Calculated properties

| crystal | space group | functional | spacing between the uppermost valence band and the next one of like spin [eV] |
|---|---|---|---|
| C8H24MnN2Se10Sn4 | I-4 | r2SCAN+rVV10 | 0.40 |